Simulation summary

Within DFT-PBEsol, AgSn₂Te₃ in No. 71 is found to have a unit cell volume of 334.0 Å³ and a number of formula units Z of 2.
Within r2SCAN+rVV10, CaPb3Te4 in Cmmm is found to have a unit cell volume of 540.6 Å³ and a number of formula units Z of 2.
Within DFT-r2SCAN, RhPd₄ZnI in No. 123 is found to have a unit cell volume (Z = 1) of 121.0 Å³.
Within DFT-r2SCAN, Ho₈PtCu₈Pb₇ in No. 42 is found to have a cell volume (96 atoms) of 2080 Å³.
Ba₅Ta₄O₁₄ in No. 65 was studied in DFT-r2SCAN, where its unit-cell volume (Z = 2) equals 704.3 Å³.
Within MACE-MPA-0 (machine-learned potential), NiAu in No. 166 is found to have a unit cell volume (hexagonal axes, Z = 3) of 88.52 Å³.
Ca₂SF₂ in No. 164 was studied in DFT-PBEsol, where its unit-cell volume equals 84.73 Å³ and its number of formula units Z equals 1.
Within r2SCAN+rVV10, AlInGa₆Sb₆As₂ in No. 44 is found to have a cell volume of 890.8 Å³ and a number of formula units Z of 2.
WPt2Co in Ama2 was studied in DFT-r2SCAN, where its volume of the unit cell (16 atoms) equals 228.2 Å³.
Within DFT-PBEsol, Ta₆W₅Co in No. 71 is found to have a unit cell volume (24 atoms) of 387.0 Å³ and a volume per atom of 16.13 Å³.
Ni₅AgP in No. 123 was studied in PET-OMat-S (machine-learned potential), where its unit cell volume (7 atoms) equals 85.15 Å³.
ZrNbN2 in P3m1 was studied in DFT-PBEsol, where its cell volume (Z = 3) equals 133.3 Å³.